Simulation summary

formula  space group  method  remark  result
strontium cobalt boride (SrCo3B)  Imma  PBEsol+SOC  -  calculated band gap 0.0 eV
NaAg4Ga2  I4/mmm  r²SCAN  -  shear modulus μ 18 GPa; elastic modulus (E) 49 GPa
Nb2Se9  P-1  r2SCAN+rVV10  -  elastic stiffness C24 7.9 GPa; elastic stiffness C25 5.2 GPa; elastic stiffness C26 6.8 GPa; elastic stiffness C34 10.4 GPa; elastic stiffness C35 9.7 GPa; elastic stiffness C36 6.0 GPa
ordered Mg0.5Hg0.5S  Cm  r²SCAN  -  elastic stiffness C44 16.6 GPa; elastic stiffness C55 19.8 GPa; elastic stiffness C66 14.8 GPa; elastic stiffness C15 7.2 GPa; elastic stiffness C25 -1.8 GPa; elastic stiffness C35 -0.4 GPa
NiCo2CuSn4 intermetallic  C2/m  SG4  -  density of states N(E) averaged over approximately E_F ± 0.2 eV 0.626 states/eV per atom
scandium ruthenium rhodium boride (ScRuRh2B)  P4/mmm  r²SCAN  metallic, and in good metals electrons carry most of the heat  electronic thermal conductivity κ_e at 300 K estimated using the Wiedemann-Franz law 41 W m-1 K-1; bulk modulus divided by modulus of rigidity 1.75; longitudinal acoustic velocity 6.62 km/s; transverse acoustic velocity 3.77 km/s; mean sound velocity v_m 4.19 km/s; Debye characteristic temperature 521 K; κ_ph,min 1.4 W m-1 K-1
Sc5PdPt2 intermetallic  Pbam  r²SCAN  -  calculated band gap 0.0 eV
magnesium palladium fluoride (MgPd2F8)  C2/m  r²SCAN  -  n-type DOS effective mass 9.2 mₑ; conduction band effective density of states N_c at 300 K 6.9e+20 per cm³; CB1–CB2 separation within the CBM spin channel 0.13 eV; hole effective mass m_h* 5.1 mₑ; m_dh* 5.5 mₑ; effective DOS N_v (T = 300 K) 3.2e+20 per cm³